Computed values

compound & space group & functional & unit-cell volume (8 atoms) [Å³] \\
\hline
Hf$_2$BBi & P6$_3$/mmc & r2SCAN & 153.7 \\